{"formula": "NiP4Pt", "sg": "P2_1/c", "case": "element: Pt", "xc": "HSE06, harmonic", "first phononic band gap edge ratio ω_top/ω_bottom from HSE06 (1 when there is no gap)": 1.02, "vibrational zero-point energy (ZPE) with the HSE06 hybrid functional [meV per atom]": 58.5, "vibrational entropy at 298 K (HSE06) [J/(mol K)]": 115.8, "Pt phonon band center from HSE06 [cm⁻¹]": 166, "⟨F⟩_Pt (HSE06) [N/m]": 377, "HSE06-calculated single-axis √⟨u²⟩ of Pt at T = 0 K [angstrom]": 0.0246}
{"formula": "valentinite (O3Sb2)", "xc": "harmonic phonons in HSE06+D3 (as a correction to r2SCAN+rVV10's)", "first phononic band gap edge ratio ω_top/ω_bottom from HSE06 (1 when there is no gap)": 1, "vibrational zero-point energy (ZPE) with the HSE06 hybrid functional [meV per atom]": 60.0, "vibrational entropy at 298 K (HSE06) [J/(mol K)]": 122.0, "harmonic vibrational specific heat Cv at T = 298 K calculated with HSE06 [J/(mol K)]": 98.5, "measured": "standard entropy = 246 J/(mol K) for Sb4O6 (orthorhombic, single crystal, 298 K), heat capacity = 24.23 cal/(mol K) (orthorhombic, 298 K)"}
{"formula": "rhombohedral KNbO3", "case": "element: O", "xc": "harmonic phonons in HSE06 (as a correction to r2SCAN's)", "first phononic band gap edge ratio ω_top/ω_bottom from HSE06 (1 when there is no gap)": 1.09, "vibrational zero-point energy (ZPE) with the HSE06 hybrid functional [meV per atom]": 62.4, "vibrational entropy at 298 K (HSE06) [J/(mol K)]": 101.0, "harmonic vibrational specific heat Cv at T = 298 K calculated with HSE06 [J/(mol K)]": 98.5, "phonon band centre ωav of O at the HSE06 level [cm⁻¹]": 417, "⟨F⟩_O (HSE06) [N/m]": 204}
{"formula": "Mg2O4Pb", "sg": "Fd-3m", "xc": "harmonic phonons in HSE06 (as a correction to r2SCAN's)", "first phononic band gap edge ratio ω_top/ω_bottom from HSE06 (1 when there is no gap)": 1.13, "vibrational zero-point energy (ZPE) with the HSE06 hybrid functional [meV per atom]": 67.1, "vibrational entropy at 298 K (HSE06) [J/(mol K)]": 126.7, "harmonic vibrational specific heat Cv at T = 298 K calculated with HSE06 [J/(mol K)]": 133.7}
{"formula": "O2Te", "sg": "P3_221", "case": "element: O", "xc": "harmonic phonons in HSE06 (as a correction to r2SCAN's)", "first phononic band gap edge ratio ω_top/ω_bottom from HSE06 (1 when there is no gap)": 1.3, "vibrational zero-point energy (ZPE) with the HSE06 hybrid functional [meV per atom]": 63.5, "vibrational entropy at 298 K (HSE06) [J/(mol K)]": 70.2, "harmonic vibrational specific heat Cv at T = 298 K calculated with HSE06 [J/(mol K)]": 57.9, "phonon band centre ωav of O at the HSE06 level [cm⁻¹]": 422, "⟨F⟩_O (HSE06) [N/m]": 217, "measured": "O2Te (P41212): heat capacity = 66.5 J/(mol K) (298 K); O2Te (tetragonal, P41212): standard entropy = 70.1 J/(mol K) (298 K)"}
{"formula": "Mg7MnO16", "sg": "R-3", "xc": "harmonic phonons in HSE06 (as a correction to r2SCAN's, with PBEsol+U's Born charges)", "first phononic band gap edge ratio ω_top/ω_bottom from HSE06 (1 when there is no gap)": 1.71, "vibrational zero-point energy (ZPE) with the HSE06 hybrid functional [meV per atom]": 77.7, "vibrational entropy at 298 K (HSE06) [J/(mol K)]": 353, "harmonic vibrational specific heat Cv at T = 298 K calculated with HSE06 [J/(mol K)]": 432}
{"formula": "NbO5Pa", "sg": "Pbcm", "case": "element: O", "xc": "harmonic phonons in HSE06 (as a correction to r2SCAN's)", "first phononic band gap edge ratio ω_top/ω_bottom from HSE06 (1 when there is no gap)": 1, "vibrational zero-point energy (ZPE) with the HSE06 hybrid functional [meV per atom]": 64.2, "vibrational entropy at 298 K (HSE06) [J/(mol K)]": 146.3, "harmonic vibrational specific heat Cv at T = 298 K calculated with HSE06 [J/(mol K)]": 136.5, "phonon band centre ωav of O at the HSE06 level [cm⁻¹]": 400, "⟨F⟩_O (HSE06) [N/m]": 200}
{"formula": "beta-Al2O5Ti", "sg": "Cmcm", "xc": "harmonic phonons in HSE06 (as a correction to r2SCAN's)", "first phononic band gap edge ratio ω_top/ω_bottom from HSE06 (1 when there is no gap)": 1, "vibrational zero-point energy (ZPE) with the HSE06 hybrid functional [meV per atom]": 85.4, "vibrational entropy at 298 K (HSE06) [J/(mol K)]": 104.0, "harmonic vibrational specific heat Cv at T = 298 K calculated with HSE06 [J/(mol K)]": 133.6, "measured": "standard entropy = 109.62 J/(mol K) (298 K), heat capacity = 136.4 J/(mol K) (298 K)"}